r2SCAN meta-GGA run on MgPt7Bi2P2 (I4/mmm) finished: bare Drude plasma energy = 4.26 eV, minimum unscreened plasma energy over polarizations = 3.19 eV, energy of the lowest plasmon mode = 16.44 eV, quasi-static Q_LSPR (−ε_1/ε_2) at 633 nm = 0.22, absorptance averaged over the solar spectrum in the opaque limit = 35 %, visible light transmittance of a 10 nm film = 17 %
r²SCAN with HSE06 band edges run on HfNi2Si2/SiGe(110) contact (remark: this method failed its lab check) finished: Schottky barrier height for electrons = 0.65 eV, Schottky barrier height for holes = 0.39 eV
r²SCAN+rVV10 run on triclinic TlCu2SnBr8 (P-1, no. 2) finished: E_above_hull = 54 meV per atom, cohesive energy = 2.77 eV per atom, calculated density = 4.93 g/cm3, formation energy E_f calculated with spin–orbit coupling (SOC) = -0.590 eV per atom
r²SCAN+rVV10 run on NaCl-type KI finished: calculated direct gap E_g,dir with spin-orbit coupling included = 4.26 eV [expt.: band gap 6.2 eV (B1 (NaCl-type))]
r2SCAN meta-GGA run on hexagonal SrPt2Cu3 (P6/mmm, no. 191) finished: plasma frequency ω_p = 5.24 eV, root mean square (RMS) electron velocity on the Fermi surface = 7.60 ×10⁵ m/s, λ × ρ_0 = 14.1 ×10⁻¹⁶ Ω m², lowest plasma frequency ω_p = 4.85 eV, max. plasma freq. = 5.94 eV, resistivity × MFP along the best axis = 11.4 ×10⁻¹⁶ Ω m²
a learned potential run on a-Si17.2La9.9Y9.5O63.4 finished: mass density (ρ) = 4.334 g/cm3, atomic number density ρ_0 = 70.255 atoms/nm³, ⟨CN_cation⟩ = 5.598
r²SCAN with HSE06 band edges run on orthorhombic Ga2AlN3 (Imm2, no. 44), v_Ga defect, in the growth that favours it most finished: formation energy with the Fermi level at midgap = 6.91 eV
r²SCAN+rVV10 with HSE06 band edges run on P-6m2 ZrTe(10-10) on Fm-3m MgO(100) (remark: this method failed a lab check: a barrier's change between two metals on one substrate) finished: Schottky barrier height for electrons = 4.62 eV, Schottky barrier height for holes = 2.07 eV
r²SCAN with independent particles and HSE06's gap, where absorption reaches 1 per μm run on rhombohedral NaNbO3 (R-3, no. 148), gap: HSE06, wavelength: 589, thickness: 500 (remark: by direct transitions alone, 0.03 eV above the indirect gap) finished: absorption onset (α = 1 μm⁻¹) = 5.67 eV
r²SCAN+rVV10 run on monoclinic SrPdPtBi2 (P2_1/m, no. 11) (remark: metallic, and in good metals electrons carry most of the heat) finished: Pugh ratio (K/G) = 4.88, longitudinal sound velocity = 3.11 km s⁻¹, shear sound velocity = 1.25 km s⁻¹, average elastic wave velocity v_m = 1.41 km s⁻¹, Θ_D = 143 K, minimal lattice thermal conductivity (k_min) = 0.36 W/m-K
DFT-LDA run on AlSnO3 (P-31m) finished: volume = 13.3 Å3/atom
r2SCAN meta-GGA run on rhombohedral Li3Pu3TaS8 (R-3m, no. 166) finished: Pu 6d partial density of states at the Fermi level per eV per Pu atom = 0.21, Pu 5f partial density of states at the Fermi level per eV per Pu atom = 1.54, Ta 5d partial density of states at the Fermi level per eV per Ta atom = 1.16, S 3p partial density of states at the Fermi level per eV per S atom = 0.058
DFT (PBEsol) run on hexagonal ordered Zn2PtIn0.5Al0.5 (P-6m2, no. 187) (remark: without LO-TO splitting) finished: maximum zone-center phonon frequency (no LO-TO splitting) = 296 cm^-1
DFT (PBEsol) run on RuWO5 (C2/c) finished: volume = 12.2 Å3/atom
r2SCAN meta-GGA run on Nb3AsTe3 (P63/m) (remark: metallic, and in good metals electrons carry most of the heat) finished: Wiedemann–Franz estimate of κ_e at T = 300 K = 5.3 W/m-K, Pugh ratio (K/G) = 1.51, longitudinal sound velocity = 4.35 km s⁻¹, shear sound velocity = 2.58 km s⁻¹, average elastic wave velocity v_m = 2.86 km s⁻¹, Θ_D = 293 K, minimal lattice thermal conductivity (k_min) = 0.63 W/m-K
MACE-MPA-0 (machine-learned potential) run on orthorhombic Hf2BiSb3 (Fmm2, no. 42) finished: volume = 24.6 Å3/atom